Calculated properties

CuSi64 (R-3m, no. 166)
functional: r²SCAN
E above hull: 30 meV/atom
cohesive energy per atom: 4.63 eV atom⁻¹
N(EF): 0.10 per eV per atom
unrenormalised electronic heat capacity coefficient: 15.6 mJ/(mol K²)
ρ_calc: 2.38 g cm⁻³

ZnAlGe2As4 (Fmm2, no. 42)
functional: r²SCAN
E above hull: 88 meV/atom
cohesive energy per atom: 3.24 eV atom⁻¹
N(EF): 0.16 per eV per atom
unrenormalised electronic heat capacity coefficient: 3.04 mJ/(mol K²)
ρ_calc: 4.82 g cm⁻³

ZrPtIn2 (Cmcm, no. 63)
functional: r²SCAN
E above hull: 123 meV/atom
cohesive energy per atom: 4.64 eV atom⁻¹
N(EF): 0.33 per eV per atom
unrenormalised electronic heat capacity coefficient: 3.08 mJ/(mol K²)
ρ_calc: 10.5 g cm⁻³
formation enthalpy with spin-orbit coupling: -0.593 eV atom⁻¹

Hf2V3W (R-3m, no. 166)
functional: r²SCAN
E above hull: 14 meV/atom
cohesive energy per atom: 5.82 eV atom⁻¹
N(EF): 1.49 per eV per atom
unrenormalised electronic heat capacity coefficient: 21.12 mJ/(mol K²)
ρ_calc: 11.51 g cm⁻³
formation enthalpy with spin-orbit coupling: -0.043 eV atom⁻¹

LaIr3Pt2 (P6/mmm, no. 191)
functional: r²SCAN
E above hull: 36 meV/atom
cohesive energy per atom: 6.67 eV atom⁻¹
N(EF): 0.74 per eV per atom
unrenormalised electronic heat capacity coefficient: 10.50 mJ/(mol K²)
ρ_calc: 16.94 g cm⁻³
formation enthalpy with spin-orbit coupling: -0.556 eV atom⁻¹

BaZr4S8 (R-3m, no. 166)
functional: r2SCAN+rVV10
E above hull: 22 meV/atom
cohesive energy per atom: 5.86 eV atom⁻¹
N(EF): 0.37 per eV per atom
unrenormalised electronic heat capacity coefficient: 11.2 mJ/(mol K²)
ρ_calc: 3.64 g cm⁻³

ZrNbHgC (P-3m1)
functional: r²SCAN
E above hull: 42 meV/atom
cohesive energy per atom: 5.60 eV atom⁻¹
N(EF): 0.36 per eV per atom
unrenormalised electronic heat capacity coefficient: 3.44 mJ/(mol K²)
ρ_calc: 9.73 g cm⁻³
formation enthalpy with spin-orbit coupling: -0.583 eV atom⁻¹

Ca2Pt3ZnSn4 (P-4m2, no. 115)
functional: r²SCAN
E above hull: 80 meV/atom
cohesive energy per atom: 4.27 eV atom⁻¹
N(EF): 0.42 per eV per atom
unrenormalised electronic heat capacity coefficient: 9.9 mJ/(mol K²)
ρ_calc: 8.96 g cm⁻³
formation enthalpy with spin-orbit coupling: -0.675 eV atom⁻¹

Sn3Bi (Immm, no. 71)
functional: r2SCAN+rVV10
E above hull: 98 meV/atom
cohesive energy per atom: 3.14 eV atom⁻¹
N(EF): 0.47 per eV per atom
unrenormalised electronic heat capacity coefficient: 4.44 mJ/(mol K²)
ρ_calc: 8.19 g cm⁻³
formation enthalpy with spin-orbit coupling: 0.108 eV atom⁻¹

Th5Bi3 (P63/mcm, no. 193)
functional: r2SCAN+rVV10
E above hull: 78 meV/atom
cohesive energy per atom: 5.45 eV atom⁻¹
N(EF): 1.20 per eV per atom
unrenormalised electronic heat capacity coefficient: 22.64 mJ/(mol K²)
ρ_calc: 11.68 g cm⁻³
formation enthalpy with spin-orbit coupling: -0.512 eV atom⁻¹

CaSc3Zn4 (P4/mmm, no. 123)
functional: r²SCAN
E above hull: 40 meV/atom
cohesive energy per atom: 2.84 eV atom⁻¹
N(EF): 0.65 per eV per atom
unrenormalised electronic heat capacity coefficient: 12.16 mJ/(mol K²)
ρ_calc: 4.61 g cm⁻³

Mn2Co2IrPtGa2 (P-4m2, no. 115)
functional: r²SCAN
E above hull: 0.0 meV/atom
cohesive energy per atom: 4.76 eV atom⁻¹
N(EF): 0.33 per eV per atom
unrenormalised electronic heat capacity coefficient: 6.24 mJ/(mol K²)
ρ_calc: 11.95 g cm⁻³
formation enthalpy with spin-orbit coupling: -0.455 eV atom⁻¹

Ba2Rh3InSn4 (P-4m2, no. 115)
functional: r²SCAN
E above hull: 96 meV/atom
cohesive energy per atom: 4.15 eV atom⁻¹
N(EF): 0.68 per eV per atom
unrenormalised electronic heat capacity coefficient: 16.1 mJ/(mol K²)
ρ_calc: 7.89 g cm⁻³
formation enthalpy with spin-orbit coupling: -0.565 eV atom⁻¹

Mg2RhAu3 (Pm, no. 6)
functional: r²SCAN
E above hull: 94 meV/atom
cohesive energy per atom: 3.56 eV atom⁻¹
N(EF): 0.43 per eV per atom
unrenormalised electronic heat capacity coefficient: 6.06 mJ/(mol K²)
ρ_calc: 12.3 g cm⁻³
formation enthalpy with spin-orbit coupling: -0.385 eV atom⁻¹

HfNiPdIn (F-43m, no. 216)
functional: r²SCAN
E above hull: 53 meV/atom
cohesive energy per atom: 4.93 eV atom⁻¹
N(EF): 0.61 per eV per atom
unrenormalised electronic heat capacity coefficient: 5.80 mJ/(mol K²)
ρ_calc: 11.59 g cm⁻³
formation enthalpy with spin-orbit coupling: -0.552 eV atom⁻¹

Sc4Ag2In5 (P2/m, no. 10)
functional: r²SCAN
E above hull: 45 meV/atom
cohesive energy per atom: 3.49 eV atom⁻¹
N(EF): 0.70 per eV per atom
unrenormalised electronic heat capacity coefficient: 18.1 mJ/(mol K²)
ρ_calc: 6.69 g cm⁻³

Cu2HgSnS4 (I-42m, no. 121)
functional: r²SCAN
E above hull: 6 meV/atom
cohesive energy per atom: 3.30 eV atom⁻¹
N(EF): 0.003 per eV per atom
unrenormalised electronic heat capacity coefficient: 0.064 mJ/(mol K²)
ρ_calc: 5.59 g cm⁻³
formation enthalpy with spin-orbit coupling: -0.387 eV atom⁻¹
lab value: density = 5.646 g/cm³ (stannite, 300 K, X-ray)

PdPt5Te12 (C2/m, no. 12)
functional: r2SCAN+rVV10
E above hull: 16 meV/atom
cohesive energy per atom: 4.02 eV atom⁻¹
N(EF): 0.37 per eV per atom
unrenormalised electronic heat capacity coefficient: 15.8 mJ/(mol K²)
ρ_calc: 9.22 g cm⁻³
formation enthalpy with spin-orbit coupling: -0.378 eV atom⁻¹

κ-Hf9W4Ni
functional: r²SCAN
E above hull: 0.0 meV/atom
cohesive energy per atom: 6.85 eV atom⁻¹
N(EF): 0.91 per eV per atom
unrenormalised electronic heat capacity coefficient: 30.0 mJ/(mol K²)
ρ_calc: 14.47 g cm⁻³
formation enthalpy with spin-orbit coupling: -0.149 eV atom⁻¹

Zr3Cr8Al (P1, no. 1)
functional: r²SCAN
E above hull: 222 meV/atom
cohesive energy per atom: 3.93 eV atom⁻¹
N(EF): 0.71 per eV per atom
unrenormalised electronic heat capacity coefficient: 20.0 mJ/(mol K²)
ρ_calc: 6.06 g cm⁻³

Y3RuCu2 (P4/mmm)
functional: r²SCAN
E above hull: 6 meV/atom
cohesive energy per atom: 4.69 eV atom⁻¹
N(EF): 0.57 per eV per atom
unrenormalised electronic heat capacity coefficient: 8.04 mJ/(mol K²)
ρ_calc: 6.71 g cm⁻³

Co2MnSi (P4/mmm, no. 123)
functional: r²SCAN
E above hull: 77 meV/atom
cohesive energy per atom: 4.75 eV atom⁻¹
N(EF): 0.31 per eV per atom
unrenormalised electronic heat capacity coefficient: 2.88 mJ/(mol K²)
ρ_calc: 7.61 g cm⁻³

Ni5Rh4Cu (C2/m, no. 12)
functional: r²SCAN
E above hull: 51 meV/atom
cohesive energy per atom: 4.84 eV atom⁻¹
N(EF): 1.05 per eV per atom
unrenormalised electronic heat capacity coefficient: 24.6 mJ/(mol K²)
ρ_calc: 10.49 g cm⁻³

Pd8AuGa2 (C2/m)
functional: r²SCAN
E above hull: 8 meV/atom
cohesive energy per atom: 4.19 eV atom⁻¹
N(EF): 0.46 per eV per atom
unrenormalised electronic heat capacity coefficient: 11.8 mJ/(mol K²)
ρ_calc: 11.95 g cm⁻³
formation enthalpy with spin-orbit coupling: -0.384 eV atom⁻¹